At the r2SCANh level, polonium dioxide [Fm3̄m] shows a unit cell volume (Z = 4) of 160.1 Å³ and a volume per atom of 13.34 Å³.
According to rVV10, CuO₂Sn [P4mm] has a unit cell volume of 63.12 Å³ and a number of atoms in the cell of 4.
According to DFT (PBE), GePb [F4̄3m] has a unit cell volume of 267.3 Å³ and a number of formula units Z of 4.
At the HSE06 hybrid DFT level, GaLaO₆ReSr [R3] shows a cell volume (hexagonal axes) of 1452 Å³ and a number of atoms in the cell of 120.